Sc3Ru2Ni in Cmmm / HSE06 (remark: doubtful: it includes the strain energy of another functional's geometry) / E_form -0.72 eV atom⁻¹
boron monoselenide (BSe) in R-3m / rev-vdW-DF2 / E_form -0.16 eV atom⁻¹